formula; symmetry; theory; ⟨ε_2^inter⟩ (800–2500 nm)
AuRh2NiSc4; R-3m, No. 166; r2SCAN meta-GGA; 15